Calculated properties

Task: estimate the r2SCAN with HSE06 band edges result for vanadium replacing Zn in OZn [P6₃mc] (2b site (1/3, 2/3, 0.83), under the growth conditions most favorable for the defect) (remark: further charges may be stable).
Answer: formation energy at the VBM for charge state +2 -3.29 eV and formation energy at the VBM for charge state +1 -1.71 eV

Task: estimate the r2SCAN with HSE06 band edges result for F vacancy in Sr2NF [Fd-3m] (in the growth that favours it most).
Answer: formation energy at the VBM for charge state -1 2.22 eV

Q: What does r2SCAN with HSE06 band edges give for Si replacing Al (Si_Al) in Al₂BaO₇Sb₂ [R32] (growth conditions giving the lowest defect formation energy)?
A: The formation energy at the VBM for charge state +1 is -2.00 eV and the formation energy at the VBM for charge state -1 is 5.59 eV.

Q: What does r2SCAN+rVV10 with HSE06 band edges give for a Cl interstitial (Clᵢ) in InP (growth conditions giving the lowest defect formation energy)?
A: The formation energy at the VBM for charge state +1 is 1.92 eV and the formation energy at the VBM for charge state -1 is 4.06 eV.

Q: What does r2SCAN+rVV10 with HSE06 band edges give for Mg replacing In (Mg_In) in CuIn₃P₂Te₂ [P4̄m2] (1d site at (0, 0, 0.5), at the chemical potential limit giving the lowest defect formation energy)?
A: The formation energy at the VBM for charge state 0 is 0.92 eV and the formation energy at the VBM for charge state -1 is 0.96 eV.

Q: What does r2SCAN with HSE06 band edges give for a Mg monovacancy (V_Mg) in ordered Mg₀.₂Zn₀.₈S [P3m1] (1a site at x = 0, y = 0, z = 0, growth conditions giving the lowest defect formation energy)?
A: The formation energy at the VBM for charge state +2 is 1.61 eV, the formation energy at the VBM for charge state +1 is 2.16 eV, the formation energy at the VBM for charge state 0 is 2.71 eV, the formation energy at the VBM for charge state -1 is 3.36 eV and the formation energy at the VBM for charge state -2 is 4.64 eV.

Q: What does r2SCAN with HSE06 band edges give for a N monovacancy (V_N) in Al₂BeN₄Si [I4̄2m] (growth conditions giving the lowest defect formation energy)?
A: The formation energy at the VBM for charge state +3 is -2.88 eV, the formation energy at the VBM for charge state +2 is -2.06 eV, the formation energy at the VBM for charge state +1 is -1.00 eV, the formation energy at the VBM for charge state 0 is 3.23 eV and the formation energy at the VBM for charge state -1 is 8.03 eV.

Q: What does r2SCAN+rVV10 with HSE06 band edges give for Al replacing Sn (Al_Sn) in Se₄SnZn₂ [I4̄] (growth conditions giving the lowest defect formation energy) (remark: further charges may be stable)?
A: The formation energy at the VBM for charge state 0 is 0.80 eV and the formation energy at the VBM for charge state -1 is 1.12 eV.

Task: estimate the r2SCAN with HSE06 band edges result for Hf on Bi's site in Bi6HfO8(PO4)2 [C2] (site 4c at 0.17 0.5 0.68, in the growth that favours it most) (remark: further charges may be stable).
Answer: formation energy at the VBM for charge state 0 2.20 eV and formation energy at the VBM for charge state -1 6.37 eV

Q: What does r2SCAN with HSE06 band edges give for Al vacancy in Al4CO4 [Cmc21] (site 8b at 0.23 0.34 0.79, in the growth that favours it most) (remark: further charges may be stable)?
A: The formation energy at the VBM for charge state +3 is 4.72 eV, the formation energy at the VBM for charge state +2 is 5.45 eV, the formation energy at the VBM for charge state +1 is 6.61 eV, the formation energy at the VBM for charge state 0 is 9.25 eV, the formation energy at the VBM for charge state -1 is 11.07 eV and the formation energy at the VBM for charge state -2 is 13.43 eV.

Q: What does r2SCAN with HSE06 band edges give for a Zr monovacancy (V_Zr) in CaO₈TeZr₂ [Cmmm] (growth conditions giving the lowest defect formation energy)?
A: The formation energy at the VBM for charge state +4 is 3.65 eV, the formation energy at the VBM for charge state +3 is 4.23 eV, the formation energy at the VBM for charge state +1 is 5.18 eV, the formation energy at the VBM for charge state -1 is 7.59 eV, the formation energy at the VBM for charge state -2 is 9.26 eV and the formation energy at the VBM for charge state -3 is 11.80 eV.

Task: estimate the r2SCAN with HSE06 band edges result for Pr replacing Zn (Pr_Zn) in trirutile O₆Sb₂Zn (growth conditions giving the lowest defect formation energy) (remark: further charges may be stable).
Answer: formation energy at the VBM for charge state 0 2.51 eV

Task: estimate the r2SCAN with HSE06 band edges result for As replacing Sb (As_Sb) in arsenopyrite-type RhSb₂ (Wyckoff 4e, fractional coordinates (0.16, 0.14, 0.83), defect formation energy minimized over allowed chemical potentials).
Answer: formation energy at the VBM for charge state 0 0.21 eV and formation energy at the VBM for charge state -2 0.93 eV

Q: What does r2SCAN with HSE06 band edges give for an O self-interstitial (Oᵢ) in GaI₃O₉ [P6₃] (in equilibrium with the competing phases the host would decompose into)?
A: The formation energy at the VBM for charge state 0 is 1.68 eV and the formation energy at the VBM for charge state -2 is 6.84 eV.

Task: estimate the r2SCAN with HSE06 band edges result for Li replacing Sr (Li_Sr) in Ga₂O₈Si₂Sr feldspar (growth conditions giving the lowest defect formation energy) (remark: further charges may be stable).
Answer: formation energy at the VBM for charge state 0 2.48 eV and formation energy at the VBM for charge state -1 4.31 eV

Q: What does r2SCAN with HSE06 band edges give for F replacing O (F_O) in Ag₃BiO₃ [I4₁] (8b site (0.04, 0.28, 0.65), in equilibrium with the compound's decomposition products) (remark: further charges may be stable)?
A: The formation energy at the VBM for charge state +1 is -0.15 eV, the formation energy at the VBM for charge state -1 is 3.67 eV, the formation energy at the VBM for charge state -2 is 6.36 eV and the formation energy at the VBM for charge state -3 is 9.03 eV.

Q: What does r2SCAN with HSE06 band edges give for an Ir monovacancy (V_Ir) in IrSbTe [P2₁3] (growth conditions giving the lowest defect formation energy)?
A: The formation energy at the VBM for charge state 0 is 2.35 eV, the formation energy at the VBM for charge state -1 is 3.08 eV and the formation energy at the VBM for charge state -2 is 3.92 eV.

Q: What does r2SCAN with HSE06 band edges give for Cr replacing Al (Cr_Al) in rhombohedral AlLaO₃ [R3̄c] (growth conditions giving the lowest defect formation energy)?
A: The formation energy at the VBM for charge state +3 is -3.39 eV, the formation energy at the VBM for charge state +2 is -2.78 eV, the formation energy at the VBM for charge state +1 is -1.67 eV, the formation energy at the VBM for charge state 0 is 0.15 eV and the formation energy at the VBM for charge state -1 is 5.67 eV.

Q: What does r2SCAN with HSE06 band edges give for O replacing S (O_S) in PRuS [P2₁/c] (growth conditions giving the lowest defect formation energy) (remark: further charges may be stable)?
A: The formation energy at the VBM for charge state 0 is 1.84 eV, the formation energy at the VBM for charge state -1 is 2.76 eV and the formation energy at the VBM for charge state -2 is 3.99 eV.

Q: What does r2SCAN with HSE06 band edges give for Cl replacing O (Cl_O) in Al₂MoO₆ [P4₂/mnm] (Wyckoff 8j, (x, y, z) = (0.3, 0.3, 0.33), defect E_f minimized over growth conditions) (remark: further charges may be stable)?
A: The formation energy at the VBM for charge state +1 is 0.56 eV.

Task: estimate the r2SCAN with HSE06 band edges result for a H interstitial (Hᵢ) in ordered Ge₀.₃₁₂₅Si₀.₆₈₇₅ [Cm] (growth conditions giving the lowest defect formation energy).
Answer: formation energy at the VBM for charge state +1 1.69 eV, formation energy at the VBM for charge state 0 2.53 eV and formation energy at the VBM for charge state -1 2.91 eV

Task: estimate the r2SCAN+rVV10 with HSE06 band edges result for a Hg monovacancy (V_Hg) in CdHg₂S₃ [Cc] (4a site at x = 0, y = 0.25, z = 0.5, growth conditions giving the lowest defect formation energy) (remark: further charges may be stable).
Answer: formation energy at the VBM for charge state +4 0.63 eV, formation energy at the VBM for charge state +3 0.98 eV, formation energy at the VBM for charge state +2 0.96 eV, formation energy at the VBM for charge state +1 1.48 eV, formation energy at the VBM for charge state 0 1.68 eV and formation energy at the VBM for charge state -2 2.94 eV

Task: estimate the r2SCAN with HSE06 band edges result for Al replacing Mg (Al_Mg) in clinopyroxene CaGe₂MgO₆ (growth conditions giving the lowest defect formation energy).
Answer: formation energy at the VBM for charge state +1 -2.98 eV

Task: estimate the r2SCAN with HSE06 band edges result for Ca replacing Rb (Ca_Rb) in H₅PdRb₃ [P4/mbm] (4h position, fractional coordinates 0.18, 0.68, 0.5, at the chemical potentials of the compound's decomposition products) (remark: further charges may be stable).
Answer: formation energy at the VBM for charge state +1 -1.76 eV and formation energy at the VBM for charge state -1 4.73 eV